DFT results

Al (001) on TiO2 (101) (rutile type) by r²SCAN+rVV10 with HSE06 band edges => electron barrier 0.33 eV
Pm-3m BaNbO3(110) on R-3c AlF3(11-20) by r²SCAN+rVV10 with HSE06 band edges (remark: this method failed a lab check: a barrier's change between two metals on one substrate) => electron barrier 2.53 eV, hole barrier 8.22 eV
cubic TaC (100)/tetragonal Zr3GeO8 (001) interface by r²SCAN+rVV10 with HSE06 band edges (remark: this method failed a lab check: a barrier's change between two metals on one substrate) => electron barrier 1.35 eV, hole barrier 4.37 eV
Cd contact to SiGe (100) by r²SCAN with HSE06 band edges (remark: this method failed a lab check: a barrier's change between two nitrides or other such compounds on Si or Ge) => electron barrier 0.928 eV, hole barrier 0.107 eV
monolayer HfSe2 on Mo(110) by r²SCAN+rVV10 with HSE06 band edges (remark: this method failed a lab check: a barrier's change between two contacts, against spectra) => electron barrier 0.224 eV, hole barrier 0.912 eV
cubic TaC (100)/hexagonal MoTe2 (0001) interface by r²SCAN+rVV10 with HSE06 band edges (remark: this method failed a lab check: a barrier's change between two metals on one substrate) => electron barrier 0.24 eV, hole barrier 0.97 eV
ReO3 contact to SiGe (110) by r²SCAN with HSE06 band edges (remark: this method failed its lab check) => electron barrier 0.88 eV, hole barrier 0.16 eV
orthorhombic Ni2Ge (100)/monoclinic ZrSe3 (001) interface by r²SCAN+rVV10 with HSE06 band edges (remark: this method failed a lab check: a barrier's change between two metals on one substrate) => electron barrier 0.20 eV, hole barrier 0.75 eV
cubic ScSb (100)/hexagonal MoTe2 (0001) interface by r²SCAN+rVV10 with HSE06 band edges (remark: this method failed a lab check: a barrier's change between two metals on one substrate) => electron barrier 0.30 eV, hole barrier 0.91 eV
YPd3 contact to 6H-SiC (000-1) by r²SCAN with HSE06 band edges (remark: this method failed its lab check) => electron barrier 0.50 eV, hole barrier 2.41 eV
fcc Co (100)/defect chalcopyrite ZnAl2Se4 (100) interface by r²SCAN+rVV10 with HSE06 band edges (remark: this method failed a lab check: a barrier's change between two metals on one substrate) => electron barrier 1.95 eV, hole barrier 1.28 eV
Ru contact to InAlP2 (001) by r²SCAN with HSE06 band edges (remark: this method failed a lab check: a barrier's change between two contacts on one III–V crystal; this method failed a lab check: a barrier's change between two nitrides or other such compounds on Si or Ge) => electron barrier 1.29 eV, hole barrier 0.941 eV
Pd2Si contact to AlP (001) by r²SCAN with HSE06 band edges (remark: this method failed a lab check: a barrier's change between two contacts on one III–V crystal; this method failed a lab check: a barrier's change between two nitrides or other such compounds on Si or Ge) => electron barrier 0.821 eV, hole barrier 1.44 eV
Pd contact to AlAs (110) by r²SCAN with HSE06 band edges (remark: this method failed a lab check: a barrier's change between two contacts on one III–V crystal; this method failed a lab check: a barrier's change between two nitrides or other such compounds on Si or Ge) => electron barrier 1.04 eV, hole barrier 0.96 eV; vs experiment: Pd on AlAs: Schottky barrier for electrons 1 eV (300 K, n-type, highest reported value)
Fm-3m Al(100) on P4/nmm LaOCl(001), fit 2 by r²SCAN+rVV10 with HSE06 band edges (remark: this method failed a lab check: a barrier's change between two metals on one substrate) => electron barrier 1.71 eV, hole barrier 3.89 eV